DFT results

Within r2SCAN, H$_{3}$Ru (#221) is found to have a density of 7.824 g/cm³, an average nearest-neighbor distance of 1.984 Å, a unit cell dimension a of 2.806 Å and a mean Ru-site bond distance (CN = 12) of 1.984 Å.
Within r2SCAN+rVV10, non-crystalline Ti$_{0.61}$Bi$_{0.39}$O$_{1.805}$ (remark: a learned potential made the glass) is found to have a density of 6.21 g/cm³.